When Ca2N2Br (space group C2/c) (under biaxial strain of -0.5% in the (010) plane) is calculated with r²SCAN, the largest Ca–ligand distance in the first coordination shell is 2.700 Å and the ε_zz (z normal to the (010) plane) is 0.459 %.